- CuGe4Ni3Y2 (space group P-4m2): r²SCAN density of states at the Fermi energy 0.38 per eV per atom